Computed values

r²SCAN run on GeYZn (space group #187) finished: D(E_F) = 0.38 per eV per atom